Crystal, Space group, Case, Method, Remark, Result
Sr2CuAu3Sb4, P-4m2, -, r2SCAN+rVV10, -, "abs. cross section per particle volume (small sphere in water, 400–700 nm) 14 μm²/μm³; abs. cross section per particle volume (small sphere in water, 700–1350 nm) 8.1 μm²/μm³"
NaNCO, R3m, -, HSE06, -, computed Eg 5.88 eV
Ta2Rh2InSb, I-42d, electrons, HSE06 + SOC, -, thermoelectric power (TEP) at 600 K with doping of 1e+18 per cubic centimetre -585 μV/K; thermoelectric power (TEP) at 600 K with doping of 1e+19 per cubic centimetre -389 μV/K; thermoelectric power (TEP) at 600 K with doping of 1e+20 per cubic centimetre -204 μV/K; thermoelectric power (TEP) at 600 K with doping of 1e+21 per cubic centimetre -77 μV/K
Ca2Pd3In (0001), R-3m, "top layer half a plane of In, then Ca", r2SCAN, -, displacement of surface indium atoms away from the middle of the slab -0.07 Å
CaRh3Si7, R-3c, -, r2SCAN, -, absorptive part of the interband relative permittivity at 0.5 eV 31; absorptive part of the interband relative permittivity at 0.75 eV 12; absorptive part of the interband relative permittivity at 1 eV 14; absorptive part of the interband relative permittivity at 1.25 eV 16; absorptive part of the interband relative permittivity at 1.5 eV 21; absorptive part of the interband relative permittivity at 2 eV 16
Pd2CdIn2 (11-20), P-3m1, -, r2SCAN, "on (11−20), S next to Cd and In, H to Pd", r²SCAN co-adsorption energy of adjacent H2S fragments -0.84 eV
Ti5Ge4, Pnma, "(100) surface, ending in Ge over 2 Ti and 2 Ti", r2SCAN, -, γ_surf 1.92 J/m^2
YMn4S8, R-3m, -, r2SCAN, -, Vzz(Y) -6.31 ×10²¹ V/m²; asymmetry parameter of the electric field gradient at Y 0.00
PuNi2Si2, I4/mmm, -, r2SCAN, -, shortest Ni–Si distance 2.30 Å; shortest Pu–Si distance 3.05 Å
AgP3O9, C222_1, -, r2SCAN, without LO-TO splitting, top zone-centre optical mode 1186 cm-1
Ag2CuCdBr6, P1, -, r2SCAN+rVV10, -, energy offset ΔE to the next same-spin valence band 0.02 eV
V4SiS8, F-43m, cell parameters taken from V4SiSe8, PBEsol, -, lowest q = 0 optical phonon frequency ν_opt (minus sign if imaginary) -65.07 cm-1
TaNb2C2, P4/mbm, -, PBEsol, -, density of electronic states g(E) within roughly 0.4 eV on either side of the Fermi level 0.433 states/eV per atom; shear modulus (VRH average) 150.1 GPa; VRH-averaged elastic modulus E 383.1 GPa; C11 486.7 GPa; C12 200.2 GPa; C13 188.7 GPa
La3Cu2Ag2, C2/m, -, r2SCAN, -, plasma frequency ωp 2.94 eV; root-mean-square Fermi velocity 3.66 ×10⁵ m/s; ρ0λ product 22.1 ×10⁻¹⁶ Ω m²; minimum unscreened plasma frequency 2.45 eV; maximum plasma energy ħω_p 3.40 eV; ρ × λ (best axis) 17.1 ×10⁻¹⁶ Ω m²
Nb12MoSn3, Pmmm, -, r2SCAN, -, electronic density of states at the Fermi level N(EF) 0.82 per eV per atom
Sc2SiSe, Cmcm, -, r2SCAN, -, Vzz(Si) -2.52 ×10²¹ V/m²; asymmetry parameter of the electric field gradient at Si 0.18; Vzz(Se) -0.71 ×10²¹ V/m²; asymmetry parameter of the electric field gradient at Se 0.47
Zr6MoAg, I4/mmm, -, r2SCAN, -, shortest Zr–Ag distance 2.91 Å; shortest Zr–Mo distance 2.91 Å; nearest-neighbour Zr–Zr distance 3.10 Å
ScTiCu4Zn2, P4/mmm, -, r2SCAN, -, R(450 nm) 38 %; R(550 nm) 41 %; R(633 nm) 48 %; R(650 nm) 50 %
C12H24N10O8Zn, P-1, -, r2SCAN+rVV10 shifted to the HSE06 gap, -, photon energy at which the direct absorption coefficient reaches 1 μm⁻¹ 4.21 eV; computed blueshift of the absorption onset from the bandgap 0.01 eV; photon energy at which the direct absorption coefficient reaches 10 μm⁻¹ 4.22 eV; 589 nm absorption coefficient due to k-conserving transitions 0.00 per μm; ideal PCE at 0.5 μm absorber thickness (direct transitions only) 0.0 %
Y10Ge3Bi3, P-62m, -, r2SCAN, -, reflection dip wavelength λ_dip 540 nm; reflectance R(λ_dip) 40 %
In21.6Zn19Zr2.6O56.7 glass, -, -, r2SCAN+rVV10, a learned potential made the glass, density (d) 6.338 g/cm^3; elastic modulus (E) 104 GPa; mean cation coordination number 5.05; average bond length 2.097 Å; formation energy per atom -1.82 eV atom⁻¹
NiRhCu2, P4mm, -, r2SCAN + SOC, -, orbital moment μL of Ni for spins parallel to the c axis 0.055 μ_B; orbital moment μL of Ni for spins parallel to the a axis 0.040 μ_B
SmGaSb2, C2221, -, r2SCAN+rVV10, -, stiffness coefficient c11 123 GPa; stiffness coefficient c12 34.5 GPa; stiffness coefficient c13 62.1 GPa; stiffness coefficient c22 118 GPa; stiffness coefficient c23 34.7 GPa; stiffness coefficient c33 123 GPa
FeSnF4, P-1, -, r2SCAN+U, -, stiffness coefficient c11 73.8 GPa; stiffness coefficient c12 29.8 GPa; stiffness coefficient c13 32.3 GPa; stiffness coefficient c22 70.3 GPa; stiffness coefficient c23 24.8 GPa; stiffness coefficient c33 90.3 GPa
Ti8GeBi2, C2/m, -, r2SCAN, -, Vzz(Ge) -4.88 ×10²¹ V/m²; asymmetry parameter of the electric field gradient at Ge 0.99; absolute value of eQV_zz/h at the germanium nucleus 23.1 MHz; frequency of the uppermost Ge NQR line 3.53 MHz; Vzz(Bi) -8.20 ×10²¹ V/m²; asymmetry parameter of the electric field gradient at Bi 0.94
ZnWO3, Fddd, -, r2SCAN+U, -, ferromagnetic stabilization energy relative to the lowest competing magnetic order -259.8 meV per magnetic atom
ScGe2 (001), Cmcm, 5.7 Å slab, r2SCAN+SOC, doubtful: it includes the strain energy of another functional's geometry, γ_surf 1.30 J/m^2
Sr2Bi2O2Se3, C2/m, La_Sr, r2SCAN with HSE06 band edges, -, (+/−) defect level above the top of the valence band 1.52 eV; (+/−) defect level below the bottom of the conduction band 0.17 eV
ScInO3, P6_3/mmc, 300 K, r2SCAN, -, wavenumber below which modes carry 50% of the heat in a polycrystal with 100 nm grains 144 cm-1; wavenumber below which modes carry 90% of the heat in a polycrystal with 100 nm grains 316 cm-1
ZrTiSi, I4/mmm, -, PET-OMat-S (machine-learned potential), -, lowest q = 0 optical phonon frequency ν_opt (minus sign if imaginary) 135.4 cm-1
Cd4TeSe3, Pmm2, -, r2SCAN+rVV10, -, bulk modulus B0 51 GPa
ScAsTe3, R3m, temperature: 300, r2SCAN+rVV10, -, lattice contribution to the c-axis thermal conductivity at 300 K from Boltzmann transport theory at the r2SCAN level 0.97 W m-1 K-1